Calculated properties

Within r2SCAN, CsKZrF₆ (P3m1) is found to have a centroid of the occupied Cs p-projected density of states of -3.53 eV.